Simulation summary

[PET-OMAD-S (machine-learned potential)] BaGaAs (P3m1, No. 156): volume = 27.5 Å³/atom
[r2SCAN] Hf₃TaZn₂ (P4/mmm, No. 123): quadrupole coupling size (Zn) = 0.574 MHz, highest NQR line (Zn) = 0.172 MHz
[r2SCAN+rVV10] SrCa₂Cl₆ (P3̄1m, No. 162): energy above hull = 31 meV/atom, cohesive energy = 4.40 eV/atom, density = 2.43 g/cm³
[r2SCAN] ZrPO₄ (Cm, No. 8): elastic constant (C11) = 174 GPa, elastic constant (C12) = 37.7 GPa, elastic constant (C13) = 43.5 GPa, elastic constant (C22) = 278 GPa, elastic constant (C23) = 53.7 GPa, elastic constant (C33) = 140 GPa
[r2SCAN+rVV10] Ba₂IrCu (R3m, No. 160): formation energy = -0.15 eV/atom
[r2SCAN+rVV10] C₂₈H₂₂Cl₄N₂Pt (P1̄, No. 2): bulk modulus = 11 GPa
[PBEsol] MgSiO₃ perovskite, Mo-for-Mg substitution (MoMg), on 1 of 8 sublattice sites (remark: doubtful: the cell isn't fully relaxed): net spin moment of the cell = 2 μB, largest spin moment on one atom = 1.220 μB
[r2SCAN] Ag₂BAsS₄ (Pmn2₁, No. 31): electron density of states mass = 2.1 m_e, effective density of conduction states at 300 K = 7.4e+19 per cm³, distance to the next conduction band = 0.06 eV, hole mass = 0.97 m_e, hole density of states mass = 2.6 m_e, effective density of valence states at 300 K = 1e+20 per cm³
[r2SCAN+rVV10] Tl₂CmP₂S₇ (C2/m, No. 12): distance to the next valence band of its spin = 0.10 eV
[HSE06] GaAlAsSb (P3m1, No. 156): calculated band gap = 0.47 eV
[r2SCAN] B₄NAs₂Bi (I4̄, No. 82): lowest optical phonon at the zone centre (negative if imaginary) = 162.0 cm⁻¹
[r2SCAN] Ti₂CS (P6₃/mmc, No. 194): mean Bader basin volume (Ti) = 8.7 Å³, mean Bader basin volume (C) = 13.5 Å³, mean Bader basin volume (S) = 19.0 Å³
[rVV10] Ge₂H₄O₂SSe (Pc, No. 7), under an applied pressure of 1 GPa: mean electron effective mass = 0.69 m_e
[r2SCAN] MgBe₂S₃ (Cc, No. 9) (remark: signs depend on the cell's orientation): Pockels coefficient (r13) = 0.08 pm/V, Pockels coefficient (r23) = 0.06 pm/V, Pockels coefficient (r31) = -0.05 pm/V, Pockels coefficient (r53) = 0.01 pm/V
[r2SCAN+rVV10 with HSE06 band edges] Y₂O₃ (110)/Rb₂TeCl₆ (110) junction: valence offset (film less substrate) = 0.24 eV, conduction offset (film less substrate) = 2.85 eV
[PET-OMAD-S (machine-learned potential)] CsRbV₂N₄ (F4̄3m, No. 216), uniaxial strain ∥ [110]: -2% (remark: without LO-TO splitting): highest zone-center phonon frequency = 1068 cm-1